Calculated properties

formula & symmetry & theory & result \\
\hline
Sr2FeAs2O6 & C2/m & r2SCAN+U & field gradient Vzz (Sr) 5.36 ×10²¹ V/m²; field gradient's asymmetry (Sr) 0.45; quadrupole coupling size (Sr) 39.5 MHz; highest NQR line (Sr) 6.47 MHz; field gradient Vzz (Fe) 12.3 ×10²¹ V/m²; field gradient's asymmetry (Fe) 0.33 \\
Sr2NiPd3Sn4 & P-4m2 & DFT-r2SCAN & field gradient Vzz (Sr) 1.21 ×10²¹ V/m²; field gradient's asymmetry (Sr) 0.13; quadrupole coupling size (Sr) 8.91 MHz; highest NQR line (Sr) 1.48 MHz; field gradient Vzz (Ni) -0.35 ×10²¹ V/m²; field gradient's asymmetry (Ni) 0.00 \\